Crystal & Symmetry & Method & Remark & Intrinsic Seebeck coefficient along the a axis at 300 K [μV/K] & Intrinsic Seebeck coefficient along the a axis at 600 K [μV/K] & Intrinsic Seebeck coefficient along the a axis at 900 K [μV/K] & Undoped thermopower at 300 K with ∇T along c [μV/K] & Undoped thermopower at 600 K with ∇T along c [μV/K] & Undoped thermopower at 900 K with ∇T along c [μV/K] \\
\hline
Er$_2$NiAs$_2$ & P6$_3$/mmc, #194 & r2SCAN with spin–orbit coupling & The undoped crystal's own electrons and holes change the coefficient by 10 μV/K or more up to 10²¹ per cm³ at 300 K, up to 10²¹ at 600 K and up to 10²¹ at 900 K, and the second set's often at heavier doping and lower temperature too. Those values, of which some even have their sign reversed, hang on the overlap, and on giving electrons and holes the same relaxation time. r2SCAN can close a real gap. In the DFT code and without spin-orbit coupling, HSE06 gives these bands no gap & -9 & -16 & -19 & -13 & -31 & -51 \\